KNaCoO2 (No. 66) by PBE+U -> conventional cell volume 614.8 Å³, number of atoms in the cell 40, volume per atom 15.37 Å³
chalcopyrite ZnSnP2 (I-42d) by PBEsol -> unit-cell volume 356.3 Å³, number of formula units Z 4